Task: estimate the HSE03 result for tetragonal Ba2TaSnO6 (barium tantalum tin oxide) [P4/mmm, no. 123].
Answer: calculated electronic band gap 0.00 eV

Q: What does r2SCAN meta-GGA give for Zr6IrC4 [Cmcm]?
A: The DOS at EF is 0.25 per eV per atom.